cerium tantalum nitride Ce3Ta2N6 [I4/mmm], neutral N vacancy defect, N-rich
functional: r2SCAN
ΔE_f: 3.23 eV

Fr2PdI2Cl4 [I4/mmm]
functional: r²SCAN+rVV10
distance to the convex hull: 0.0 meV atom⁻¹
ρ: 5.32 g/cm3
formation enthalpy with spin-orbit coupling: -1.339 eV per atom

ScZr2NiCu2In3 [Amm2]
functional: r2SCAN
principal EFG component V_zz at the Cu site: -1.51 ×10²¹ V/m²
Cu quadrupolar asymmetry parameter η_Q: 0.36
absolute value of eQV_zz/h at the copper nucleus: 8.02 MHz
highest ν_NQR(Cu): 4.10 MHz

rubidium magnesium chloride Rb2MgCl4 [I4/mmm]
functional: r²SCAN+rVV10
DOS effective mass m_d* of the conduction band: 0.41 m0
electron effective density of states (Nc) at room temperature: 6.6e+18 cm⁻³
energy offset of the second conduction band from the first: 0.94 eV
effective hole mass: 4.5 m0
m_h* (DOS): 6.8 m0
effective valence band density of states (300 K): 4.4e+20 cm⁻³